Computed values

Within r2SCAN+rVV10, Tl2NaKCl8 in I-4 is found to have a unit cell volume (24 atoms) of 663.6 Å³ and a volume per atom of 27.65 Å³.
Within DFT-r2SCAN, AlScMgO4 in P2_1/m is found to have a cell volume V of 151.1 Å³, a number of atoms in the cell of 14 and a volume per atom of 10.79 Å³.
ZrNiCoSi2 in F222 was studied in DFT-r2SCAN, where its conventional cell volume equals 804.3 Å³ and its number of atoms in the cell equals 60.
Within DFT-r2SCAN, In5AlCu2P4S4 in I-42m is found to have a cell volume V of 727.3 Å³ and a number of formula units Z of 2.
BaSrTi2O6 (BST 50/50) in P4/mmm was studied in MACE-MPA-0 (machine-learned potential), where its volume of the unit cell (10 atoms) equals 126.8 Å³.
Within r2SCAN+rVV10, GaScSb2 in P2/m is found to have a conventional cell volume (8 atoms) of 213.3 Å³.
Within PET-OMat-S (machine-learned potential), NiCoGeSi in P2_1/m is found to have a conventional cell volume (Z = 2) of 101.7 Å³ and a volume per atom of 12.71 Å³.
Within PET-OMat-S (machine-learned potential), Sn2NiAuPd in P3m1 is found to have a volume of the conventional unit cell (Z = 1) of 94.62 Å³.
Within DFT-r2SCAN, CrBN2 in R-3m is found to have a cell volume V (hexagonal axes) of 118.2 Å³, a number of atoms in the cell of 12 and a volume per atom of 9.850 Å³.
Within r2SCAN+D3(BJ), ReMoS3Se in Pm is found to have a unit cell volume (6 atoms) of 109.9 Å³.
Within SevenNet-l3i5 (machine-learned potential), theta-aluminum(III) oxide is found to have a unit cell volume of 192.9 Å³ and a number of atoms in the cell of 20.
Nb2NaH7 in Cmcm was studied in DFT-PBE, where its cell volume V equals 327.6 Å³ and its number of formula units Z equals 4.